Calculated properties

| Formula | Space group | System | Theory | Result |
|---|---|---|---|---|
| calcium copper oxide CaCu3O4 | Cmmm | under uniaxial strain of -1.5% in the [010] direction, other dimensions fixed | PBEsol+DMFT | Sommerfeld coefficient 25.192 mJ/(mol K²) |
| SSeSr2 | R-3m | - | r2SCAN meta-GGA | lowest zone-centre optic mode frequency (negative when imaginary) 102.3 cm^-1; mean linear thermal expansivity at room temperature 13.36 ppm/K; α⊥c(300 K) 13.58 ppm/K; linear thermal expansion coefficient parallel to the c axis at room temperature 12.92 ppm/K; overall Grueneisen parameter (T = 300 K) 1.426; heat capacity Cp at room temperature 97.44 J/(mol K) |
| B2 TiCo | Pm-3m | +1% biaxial strain in the (110) plane | PBEsol+DMFT | Sommerfeld coefficient 10.948 mJ/(mol K²) |
| LaNi3In2 intermetallic | P-62m | - | r2SCAN meta-GGA | convex hull distance ΔE_hull 39 meV/atom; atomization energy per atom 4.12 eV/atom; N(EF) 0.82 per eV per atom; bare linear specific-heat coefficient γb 11.58 mJ/(mol K²); D_calc 8.36 g/cc |